First-principles data

DFT (r2SCAN) run on ScNbPd2Sn2 (Pmn21), at 600 K finished: cubic force at classical thermal amplitudes (% of harmonic) = 22, four-phonon scattering as a percentage of all scattering of heat-carrying phonons = 6, 100 × κ_C/(κ_P + κ_C) = 3
DFT (r2SCAN) run on BaTm2O4 (Pnma), 300 K finished: cubic force at classical thermal amplitudes (% of harmonic) = 15, four-phonon scattering as a percentage of all scattering of heat-carrying phonons = 4, 100 × κ_C/(κ_P + κ_C) = 6
r²SCAN+rVV10 run on Sr3SeS2 (P-3m1), 600 K finished: cubic force at classical thermal amplitudes (% of harmonic) = 26, four-phonon scattering as a percentage of all scattering of heat-carrying phonons = 15, 100 × κ_C/(κ_P + κ_C) = 4
DFT (r2SCAN) run on Na2CuScF7 (Pnma), 300 K finished: cubic force at classical thermal amplitudes (% of harmonic) = 21, four-phonon scattering as a percentage of all scattering of heat-carrying phonons = 13, 100 × κ_C/(κ_P + κ_C) = 56
DFT (r2SCAN) run on BaMg3Sn2 (C2/m), 300 K finished: cubic force at classical thermal amplitudes (% of harmonic) = 22, four-phonon scattering as a percentage of all scattering of heat-carrying phonons = 7, 100 × κ_C/(κ_P + κ_C) = 5
DFT (r2SCAN) run on Ba3(BO3)P (P63/mmc), 300 K finished: cubic force at classical thermal amplitudes (% of harmonic) = 15, four-phonon scattering as a percentage of all scattering of heat-carrying phonons = 10, 100 × κ_C/(κ_P + κ_C) = 9
DFT (r2SCAN) run on lanthanum oxysulphate (C2/c), 300 K finished: cubic force at classical thermal amplitudes (% of harmonic) = 14, four-phonon scattering as a percentage of all scattering of heat-carrying phonons = 12, 100 × κ_C/(κ_P + κ_C) = 9
DFT (r2SCAN) run on Sr3N2 (R-3), at 300 K finished: cubic force at classical thermal amplitudes (% of harmonic) = 18, four-phonon scattering as a percentage of all scattering of heat-carrying phonons = 5, 100 × κ_C/(κ_P + κ_C) = 8
DFT (r2SCAN) run on β-trisilicon tetranitride, 600 K finished: cubic force at classical thermal amplitudes (% of harmonic) = 15, four-phonon scattering as a percentage of all scattering of heat-carrying phonons = 5, 100 × κ_C/(κ_P + κ_C) = 1
DFT (r2SCAN) run on Ba2H3I (P-3m1), 300 K finished: cubic force at classical thermal amplitudes (% of harmonic) = 21, four-phonon scattering as a percentage of all scattering of heat-carrying phonons = 19, 100 × κ_C/(κ_P + κ_C) = 7
r²SCAN+U run on Fe(SeO4)F (P-1), 600 K finished: cubic force at classical thermal amplitudes (% of harmonic) = 22, four-phonon scattering as a percentage of all scattering of heat-carrying phonons = 29, 100 × κ_C/(κ_P + κ_C) = 29
r²SCAN+rVV10 run on Ca4MgTe5 (R-3m), 300 K finished: cubic force at classical thermal amplitudes (% of harmonic) = 21, four-phonon scattering as a percentage of all scattering of heat-carrying phonons = 11, 100 × κ_C/(κ_P + κ_C) = 8
DFT (r2SCAN) run on ZnTiTeO6 (P-31c), 600 K finished: cubic force at classical thermal amplitudes (% of harmonic) = 19, four-phonon scattering as a percentage of all scattering of heat-carrying phonons = 25, 100 × κ_C/(κ_P + κ_C) = 33
DFT (r2SCAN) run on YAlTeO6 (P-31c), 600 K finished: cubic force at classical thermal amplitudes (% of harmonic) = 17, four-phonon scattering as a percentage of all scattering of heat-carrying phonons = 5, 100 × κ_C/(κ_P + κ_C) = 9
r²SCAN+rVV10 run on Ba5CaTe6 (C2/m), 300 K finished: cubic force at classical thermal amplitudes (% of harmonic) = 21, four-phonon scattering as a percentage of all scattering of heat-carrying phonons = 11, 100 × κ_C/(κ_P + κ_C) = 7
DFT (r2SCAN) run on SrSO4 (P6422), at 600 K finished: cubic force at classical thermal amplitudes (% of harmonic) = 18
r²SCAN+U run on NiMnO2(OH) (Cmc21), at 300 K finished: cubic force at classical thermal amplitudes (% of harmonic) = 17, four-phonon scattering as a percentage of all scattering of heat-carrying phonons = 5, 100 × κ_C/(κ_P + κ_C) = 1
r²SCAN+rVV10 run on RbLaSeS (R3m), 300 K finished: cubic force at classical thermal amplitudes (% of harmonic) = 21, four-phonon scattering as a percentage of all scattering of heat-carrying phonons = 10, 100 × κ_C/(κ_P + κ_C) = 2
r²SCAN+rVV10 run on iodic anhydride (P21/c), 300 K finished: cubic force at classical thermal amplitudes (% of harmonic) = 15, four-phonon scattering as a percentage of all scattering of heat-carrying phonons = 11, 100 × κ_C/(κ_P + κ_C) = 31
DFT (r2SCAN) run on yttrium ultraphosphate (C2/c), 600 K finished: cubic force at classical thermal amplitudes (% of harmonic) = 18, four-phonon scattering as a percentage of all scattering of heat-carrying phonons = 34, 100 × κ_C/(κ_P + κ_C) = 66
DFT (r2SCAN) run on K2CdPb (Cmcm), 300 K finished: cubic force at classical thermal amplitudes (% of harmonic) = 28, four-phonon scattering as a percentage of all scattering of heat-carrying phonons = 12, 100 × κ_C/(κ_P + κ_C) = 11
r²SCAN+rVV10 run on AuInTe2 (I-42m), 300 K finished: cubic force at classical thermal amplitudes (% of harmonic) = 23, four-phonon scattering as a percentage of all scattering of heat-carrying phonons = 16, 100 × κ_C/(κ_P + κ_C) = 6
r²SCAN+rVV10 run on MgGa2Te4 (I-42m), 600 K finished: cubic force at classical thermal amplitudes (% of harmonic) = 28, four-phonon scattering as a percentage of all scattering of heat-carrying phonons = 17, 100 × κ_C/(κ_P + κ_C) = 3
DFT (r2SCAN) run on MgPtTeO6 (P-31c), at 600 K finished: cubic force at classical thermal amplitudes (% of harmonic) = 17, four-phonon scattering as a percentage of all scattering of heat-carrying phonons = 8, 100 × κ_C/(κ_P + κ_C) = 6